Calculated properties

dolomite CaMg(CO3)2, oxygen self-interstitial; r²SCAN with HSE06 band edges (remark: further charges may be stable); transition level above valence band (+2/+1): 0.09 eV; transition level below conduction band (+2/+1): 7.12 eV; transition level above valence band (+1/0): 0.94 eV; transition level below conduction band (+1/0): 6.27 eV; transition level above valence band (0/-2): 2.97 eV; transition level below conduction band (0/-2): 4.24 eV
CaZnOS (Pnma); r2SCAN; field gradient Vzz (S): -4.32 ×10²¹ V/m²; field gradient's asymmetry (S): 0.60; quadrupole coupling size (S): 7.25 MHz; highest NQR line (S): 3.83 MHz